Calculated properties

Calculations on interstitial Ag in amorphous HfAl2O5 (mean over sites) with HSE06 (remark: this method missed its lab check; a learned potential made the glass) yield a vertical level above valence band (charge 0 to -1) of 5.60 eV, a vertical level below conduction band (charge 0 to -1) of 0.13 eV, a vertical level above valence band (charge -1 to 0) of 2.55 eV and a vertical level below conduction band (charge -1 to 0) of 3.18 eV.

With HSE06, we obtain for a S-on-O substitution in a-ZrO<sub>2</sub> (averaged over sites) (remark: this method missed its lab check; a learned potential made the glass) a vertical level above valence band (charge 0 to +1) of 0.63 eV, a vertical level below conduction band (charge 0 to +1) of 4.57 eV, a vertical level above valence band (charge -1 to 0) of 3.65 eV and a vertical level below conduction band (charge -1 to 0) of 1.52 eV.